## ordered CuGa0.5Al1.5 [No. 115]
MACE-MPA-0 (machine-learned potential) results
unit cell volume: 97.36 Å³
number of atoms in the cell: 6

## PtPd3GeSi3 [No. 6]
PBE results
unit cell volume (8 atoms): 124.3 Å³

## CuS2 [No. 166]
r2SCAN+rVV10 results
unit cell volume (hexagonal axes, 9 atoms): 152.4 Å³

## Cs3ClBr2 [P-3m1]
vdW-DF3-opt2 results
unit cell volume: 268.3 Å³
number of atoms in the cell: 6
volume per atom: 44.72 Å³

## BAl3N3P [No. 38]
PET-OMat-S (machine-learned potential) results
unit cell volume: 180.7 Å³
number of formula units Z: 2

## (HF)2(OF2) [No. 8]
r2SCAN+rVV10 results
unit-cell volume: 171.9 Å³
number of formula units Z: 2

## K2LaTlI6 [No. 146]
PET-OMAD-S (machine-learned potential) results
unit cell volume (hexagonal axes): 1415 Å³
number of atoms in the cell: 30

## alpha-SrSiO3 [C2/c]
PBEsol results
unit-cell volume (60 atoms): 885.0 Å³
volume per atom: 14.75 Å³

## YRh2Ge2 [No. 139]
PBEsol results
unit cell volume: 170.8 Å³
number of formula units Z: 2

## Sc4BiP2 [No. 63]
r2SCAN results
unit cell volume (Z = 4): 611.5 Å³

## K3BS3 [P21/c]
r2SCAN+rVV10 results
conventional cell volume: 707.8 Å³
number of atoms in the cell: 28
volume per atom: 25.28 Å³

## RuGa2Al6 [No. 189]
PBEsol results
unit cell volume: 142.5 Å³
number of atoms in the cell: 9

## Nb3Mo3PbSi [No. 146]
MACE-MPA-0 (machine-learned potential) results
volume of the conventional unit cell (hexagonal axes): 408.1 Å³
number of atoms in the cell: 24
volume per atom: 17.00 Å³

## Mg2In2Te5 [No. 164]
rev-vdW-DF2 results
unit cell volume (Z = 1): 294.2 Å³
volume per atom: 32.69 Å³

## Ba4SbNbS8 [No. 12]
PET-OMat-S (machine-learned potential) results
unit-cell volume (28 atoms): 796.4 Å³

## YCuP [No. 189]
PET-OMat-S (machine-learned potential) results
cell volume V: 155.3 Å³
number of atoms in the cell: 9
volume per atom: 17.26 Å³

## BaSnP2S6 [P21]
r2SCAN+rVV10 results
volume of the unit cell: 490.2 Å³
number of formula units Z: 2
volume per atom: 24.51 Å³

## Mo3ReSe8 [Pmm2]
GFN1-xTB (tight binding) results
remark: doubtful: it relaxed to a cell whose proportions differ from the given one's by over 8%
cell volume V (Z = 1): 237.5 Å³

## C10H20CaN2O8S2 [No. 2]
r2SCAN+rVV10 results
unit cell volume (Z = 1): 387.4 Å³

## Pd3Pt3Cu2 [No. 71]
PBEsol results
cell volume V: 223.0 Å³
number of formula units Z: 2

## CsMn2V2O7Cl [No. 28]
r2SCAN+U results
volume of the conventional unit cell (26 atoms): 439.7 Å³

## In5B2P4As3 [No. 160]
PET-OMat-S (machine-learned potential) results
cell volume V (hexagonal axes, Z = 3): 984.0 Å³
volume per atom: 23.43 Å³

## Cs2PdH6 [Fm-3m]
LDA results
unit cell volume: 656.9 Å³
number of formula units Z: 4
volume per atom: 18.25 Å³

## SrAuAs [No. 187]
PET-OMAD-S (machine-learned potential) results
cell volume: 73.00 Å³
number of formula units Z: 1

## CaCdSe2 [No. 166]
PBEsol results
unit-cell volume (hexagonal axes, Z = 3): 286.4 Å³

## ordered W0.5Mo0.5O2 [No. 187]
LDA results
unit-cell volume: 64.58 Å³
number of atoms in the cell: 6
volume per atom: 10.76 Å³

## tetragonal Pt3Al [No. 127]
r2SCAN results
unit cell volume: 236.0 Å³
number of formula units Z: 4

## InSe [No. 12]
HSE06+D3 results
unit-cell volume: 225.9 Å³
number of atoms in the cell: 8

## KTa2S4 [No. 59]
r2SCAN results
unit cell volume (Z = 4): 631.1 Å³
volume per atom: 22.54 Å³

## ordered Rb1.5Na0.5BeF4 [No. 164]
r2SCAN results
cell volume: 211.3 Å³
number of atoms in the cell: 14
volume per atom: 15.09 Å³

## IrCo3 [P-6m2]
SevenNet-0 (machine-learned potential) results
volume of the conventional unit cell: 48.65 Å³
number of atoms in the cell: 4

## MgAu2SnSSe3 [No. 8]
r2SCAN results
volume of the unit cell (Z = 2): 415.8 Å³